Computed values

## orthorhombic Cd3Hg2S4Te in Imm2
PET-MAD-S 1.6 (machine-learned potential) results
lowest ω_opt(Γ) (< 0 if imaginary): 21.73 cm⁻¹

## orthorhombic LiHgI3 in Cmc21
r²SCAN+rVV10 results
electric field gradient (EFG) V_zz at lithium nuclei: 0.009 ×10²¹ V/m²
EFG asymmetry parameter η at the Li site: 0.72
absolute value of eQV_zz/h at the lithium nucleus: 0.0085 MHz
frequency of the uppermost Li NQR line: 0.0046 MHz

## GaAs(110) (F-43m)/Si(110) (Fd-3m) interface
r²SCAN+rVV10 results
interfacial work of separation: 2.58 J m-2
closest approach of atoms across the junction: 2.36 Å
potential step due to the interface dipole: -0.26 eV

## rhombohedral PbBi2ZrO6 in R3, fixed CaBi2ZrO6 cell
DFT-HSE06 results
calculated electronic band gap: 3.24 eV

## trigonal InSnSb in P3m1
r²SCAN, from the optical spectrum results
plasma frequency ω_p of the free electrons: 6.28 eV

## MnNiRhSn in F-43m
DFT-r2SCAN results
volumetric mass density: 9.49 g cm⁻³
E_compound − E_competing phases: 54 meV per atom
atomisation energy per atom: 4.49 eV/atom
N(E_F): 0.84 per eV per atom

## cubic Sr2MgSn in Fm-3m
DFT-r2SCAN results
calculated band gap with SOC: 0.00 eV

## orthorhombic KNb5O13 in Pbcm
DFT-r2SCAN results
calculated electronic band gap: 2.98 eV

## monoclinic MgGeO3 in P21/m
r²SCAN+rVV10 results
electric field gradient (EFG) V_zz at magnesium nuclei: 2.83 ×10²¹ V/m²
EFG asymmetry parameter η at the Mg site: 0.07
absolute value of eQV_zz/h at the magnesium nucleus: 13.6 MHz
frequency of the uppermost Mg NQR line: 4.08 MHz
electric field gradient (EFG) V_zz at germanium nuclei: -6.05 ×10²¹ V/m²
EFG asymmetry parameter η at the Ge site: 0.49

## rhombohedral SrIrCuZn in R3m, -0.5% uniaxial strain parallel to [1-100]
DFT-r2SCAN results
remark: without LO-TO splitting
highest Γ-point phonon frequency: 243 cm⁻¹

## triclinic ScPSe2S2 in P-1
r²SCAN+rVV10 shifted to the HSE06 gap results
589 nm refractive index for polarization 33° off the c-axis: 2.56
index of refraction at 28° to the b-axis for a wavelength of 589 nm: 2.68
n(589 nm) at 6° from the a axis: 2.91

## trigonal Al3BN2P2 in P3m1
DFT (LDA) results
calculated electronic band gap: 0.00 eV

## cubic PdCuAuZn in F-43m
DFT-r2SCAN results
d_NN(Au–Zn): 2.64 Å
d_NN(Cu–Au): 2.64 Å
d_NN(Pd–Cu): 2.64 Å

## orthorhombic Y2ZrRhPt2Zn3 in Amm2
DFT-r2SCAN results
unscreened free-carrier plasma energy ħω_p: 3.50 eV
smallest eigenvalue of the unscreened plasma frequency tensor: 2.74 eV
lowest volume plasmon energy E_p: 13.98 eV
−ε′/ε″ (633 nm): 0.18
solar-weighted absorptance of an optically thick sample: 40 %
visible transmittance T_vis at a film thickness of 10 nm: 30 %

## monoclinic CoB2O4 in C2/c
r²SCAN+U results
E above hull: 47 meV per atom
volumetric mass density: 4.35 g cm⁻³

## trigonal Gd2Pd3PtSn2 in P3m1
DFT-r2SCAN results
E_form: -0.92 eV/atom